DFT results

With DFT-r2SCAN, we obtain for TaS2 (space group P63/mmc) a unit cell volume (6 atoms) of 123.1 Å³ and a volume per atom of 20.51 Å³.

With DFT-r2SCAN, we obtain for α-quartz germanium(IV) oxide a unit cell volume (Z = 3) of 123.3 Å³.

Calculations on Ba2InAlSe5 (space group Cmc21) with r2SCAN+rVV10 yield a unit cell volume of 1025 Å³, a number of formula units Z of 4 and a volume per atom of 28.48 Å³.

Calculations on hexagonal Hf3Ni2PtZn3 (space group P-62m, no. 189) with DFT-r2SCAN yield a unit cell volume (Z = 1) of 141.6 Å³.

With DFT-HSE06, we obtain for rhombohedral caesium cyanide (space group R3m, no. 160) a unit cell volume (hexagonal axes) of 235.4 Å³ and a number of formula units Z of 3.

Calculations on tetragonal Cd4Se3S (space group I-42m, no. 121) with DFT-r2SCAN yield a unit cell volume of 447.0 Å³ and a number of formula units Z of 2.

Calculations on CdSe (space group P3221) with vdW-DF3-opt1 yield a unit cell volume of 146.9 Å³ and a number of atoms in the cell of 6.

With HSEsol, we obtain for orthorhombic YLuSi2 (space group Amm2, no. 38) a unit cell volume of 162.9 Å³ and a number of formula units Z of 2.

Calculations on TaPt (space group P4/mmm) with r2SCAN+SOC yield a unit cell volume (Z = 1) of 32.17 Å³.

With SG4, we obtain for orthorhombic Ba2BiInS5 (space group Cmc21, no. 36) a unit cell volume (Z = 4) of 946.9 Å³ and a volume per atom of 26.30 Å³.

With r2SCAN+U, we obtain for rhombohedral cobalt orthotellurate (space group R3, no. 146) a unit cell volume (hexagonal axes) of 324.3 Å³, a number of formula units Z of 3 and a volume per atom of 10.81 Å³.

With r2SCAN+U, we obtain for monoclinic KCr3O8 (space group C2/m, no. 12) a unit cell volume of 355.4 Å³ and a number of formula units Z of 2.

With r2SCAN+D3(BJ), we obtain for monoclinic CuAgC8N6 (space group Cm, no. 8) a unit cell volume of 452.6 Å³ and a number of atoms in the cell of 32.

With MACE-MPA-0+D3(BJ) (machine-learned potential), we obtain for rhombohedral BaSrTe2O8 (space group R-3, no. 148) a unit cell volume (hexagonal axes) of 617.6 Å³ and a number of formula units Z of 3.

With DFT-PBEsol, we obtain for La2RuAlO6 (space group Fm-3m) a unit cell volume (40 atoms) of 453.3 Å³.

Calculations on orthorhombic Na3Sr2SbO6 (space group Fddd, no. 70) with DFT-r2SCAN yield a unit cell volume of 1324 Å³, a number of atoms in the cell of 96 and a volume per atom of 13.79 Å³.

With r2SCAN+U, we obtain for K12Fe24O41 (space group Cm) a unit cell volume of 1948 Å³, a number of formula units Z of 2 and a volume per atom of 12.65 Å³.

Calculations on PdIn (space group Pm-3m) with DFT (LDA) yield a unit cell volume of 33.11 Å³ and a number of formula units Z of 1.

Calculations on monoclinic ScLuAl2S6 (space group P21/c, no. 14) with SevenNet-0 (machine-learned potential) yield a unit cell volume of 404.5 Å³, a number of atoms in the cell of 20 and a volume per atom of 20.22 Å³.

Calculations on hexagonal Ga2AlN3 (space group P63mc, no. 186) with DFT-HSE06 yield a unit cell volume (Z = 2) of 132.5 Å³.

With r2SCAN+U+rVV10, we obtain for orthorhombic La3FeO6 (space group Cmc21, no. 36) a unit cell volume (40 atoms) of 629.2 Å³.

Calculations on orthorhombic Nb3WO8 (space group Cmmm, no. 65) with DFT-r2SCAN yield a unit cell volume (24 atoms) of 279.4 Å³.

Calculations on hexagonal Cu2SbTe (space group P-6m2, no. 187) with DFT-PBEsol yield a unit cell volume (4 atoms) of 77.38 Å³ and a volume per atom of 19.34 Å³.

With r2SCAN+rVV10, we obtain for monoclinic aluminium metaborate (space group C2/c, no. 15) a unit cell volume of 720.0 Å³ and a number of atoms in the cell of 80.

With DFT-r2SCAN, we obtain for Heusler Au2HfIn a unit cell volume of 305.6 Å³ and a number of atoms in the cell of 16.

Calculations on KAl2NbO6 (space group C2/c) with MACE-MPA-0+D3(BJ) (machine-learned potential) yield a unit cell volume (40 atoms) of 584.6 Å³.

Calculations on Ti3Ge (space group Pmmn) with DFT-r2SCAN yield a unit cell volume (8 atoms) of 127.9 Å³.

Calculations on cubic Pb2AlBiO6 (space group Fm-3m, no. 225) with DFT-r2SCAN yield a unit cell volume (40 atoms) of 511.8 Å³.

With DFT-r2SCAN, we obtain for hexagonal Sc3ZnAl3Si2 (space group P-62m, no. 189) a unit cell volume (Z = 1) of 154.1 Å³.

With r2SCAN+rVV10, we obtain for monoclinic BaInN (space group C2/m, no. 12) a unit cell volume (Z = 4) of 318.2 Å³.

Calculations on tetragonal Cs2CrI2Cl4 (space group I4/mmm, no. 139) with r2SCAN+U yield a unit cell volume (Z = 2) of 600.5 Å³ and a volume per atom of 33.36 Å³.

Calculations on orthorhombic Y2S2Te (space group Immm, no. 71) with PET-OMat-S (machine-learned potential) yield a unit cell volume (10 atoms) of 304.4 Å³.